First-principles data

PET-OMAD-S (machine-learned potential) run on SrCu2O3 (space group Cmmm), Sc substituting for Cu, 1 in 12 finished: substitution energy = -5.8 eV
r²SCAN run on w-BN (space group P63mc), Cu substituting for B, 1 in 24 finished: substitution energy = 8.2 eV
GGA-PBEsol run on Zr5GaSn3 (space group P63/mcm), Zr-site Ti (Ti_Zr) (8-fold site), substituted fraction x = 1/20 finished: substitution energy = 0.4 eV
BEEF-vdW run on Sr2PdGa10 (space group I4/mmm), Sr-site K (K_Sr), substituted fraction x = 1/4 (remark: doubtful: it includes the strain energy of another functional's geometry) finished: substitution energy = 1.3 eV